Simulation summary

compound & space group & system & expt. & functional & theoretical band gap [eV] \\
\hline
Al1 S1 & R-3m & - & - & HSE06 hybrid DFT & 2.12 \\
Ca1 O6 Ta2 & P4/mmm & - & Ca1 O6 Ta2 (phase not stated): band gap = 4.0 eV & GAM & 2.15 \\
Cu1 Ga1 La1 Ni1 & R3m & - & - & r²SCAN+rVV10 & 0.00 \\
F6 K1 Rh1 Sr1 & P312 & +1% biaxial strain in the (11-20) plane & - & HSE06 hybrid DFT & 4.51 \\
La4NS3Cl3 & P63mc & - & - & HSE06 hybrid DFT & 4.05 \\
Cl2 K1 Pu1 Te1 & Cmcm & - & - & HSE06 hybrid DFT & 1.11 \\
rock-salt KBr & Fm-3m & on the r2SCAN+rVV10 structure & band gap = 7.4 eV & LC-ωPBE & 10.81 \\
Cs2 Ga9 K1 & I-4m2 & - & - & HSE06 hybrid DFT & 0.57 \\
K2MgCl2I2 & I4/mmm & at 0.5 GPa & - & HSE06 hybrid DFT & 4.77 \\
Ne & Im-3m & +3% biaxial strain in the (001) plane & unstrained Ne (solid, Fm-3m): band gap = 21.3 eV & TASK & 17.62 \\
O5 Sc2 Ti1 & Pnma & - & - & HSE06 hybrid DFT & 4.87 \\
Ni4 P3 S5 & R3 & - & - & HSE06 hybrid DFT & 0.00 \\